* Cd₄Al₆O₁₂S (I4̄3m, cubic): GW (G0W0@r2SCAN) calculated min. direct gap 5.45 eV, quasiparticle residue at the top of the valence band 0.78, Z_CBM 0.84, calculated Eg^SOC 5.41 eV, calculated minimum direct band gap with spin-orbit coupling 5.45 eV
* Sr₇Cu₁₆MgO₂₄ (C2, monoclinic): r2SCAN+U K0 105 GPa
* Y₂IrSe₅ (P2₁/m, monoclinic): r2SCAN+rVV10 density 7.06 g/cm^3, energy relative to competing phases 133 meV/atom, E_coh 5.12 eV atom⁻¹, electronic density of states at the Fermi level N(EF) 0.36 per eV per atom
* IBr₃ (P1̄, triclinic), at 1 GPa: DFT-LDA lowest zone-center optical phonon frequency (negative if imaginary) 38.34 1/cm
* TiV₄Fe₅ (P4/mmm, tetragonal): r2SCAN meta-GGA Im ε_inter at ħω = 3 eV 23, Im ε_inter at ħω = 5 eV 9.5
* CaCu2Ge2 (I4/mmm): r2SCAN meta-GGA average formation energy E_f for a vacancy set 1.46 eV
* CaAsSe₃ (P1, triclinic): r2SCAN+rVV10 n(As 4s) per atom summed over filled states 1.8, As 4s-band center vs. VBM (occupied states) -10.50 eV, n(As 4p) per atom summed over filled states 2.9, n(Se 4p) per atom summed over filled states 4.6, Se 4p-band center vs. VBM (occupied states) -2.26 eV
* ordered In₃.₇₅Ga₀.₂₅Bi (P4/mmm, tetragonal): r2SCAN+rVV10 R at λ = 450 nm 83 %, R at λ = 550 nm 82 %, R at λ = 633 nm 80 %, R at λ = 650 nm 81 %
* RbYbSiS₄ (P2₁2₁2₁, orthorhombic): r2SCAN+rVV10 E_hull 0.0 meV/atom, E_coh 4.41 eV atom⁻¹, density 3.94 g/cm^3, formation energy E_f calculated with spin–orbit coupling (SOC) -1.537 eV atom⁻¹
* Ba₂AlTe₄ (P2₁/m, monoclinic): HSE06 with spin–orbit coupling intrinsic S at 300 K 19 μV K⁻¹, intrinsic S at 600 K 1 μV K⁻¹, intrinsic S at 900 K 1 μV K⁻¹
* Na2P2S6 (P21/m), electrons: r2SCAN with spin–orbit coupling maximum PF/τ at 300 K 8.4 ×10¹⁰ W/(m K² s)
* CaMg₂As₂(0001)/Cs₂ZrCl₆(111) interface: r2SCAN+rVV10 interface separation energy 0.328 J m⁻², shortest interatomic distance across the interface 2.83 Å, dipole potential step across the interface 0.458 eV